Fe6ZnSn in P2/m; DFT-LDA; volume of the unit cell (8 atoms) 98.68 Å³
SeO3 in R-3c; DFT (PBEsol); volume of the unit cell (hexagonal axes) 233.8 Å³; number of atoms in the cell 24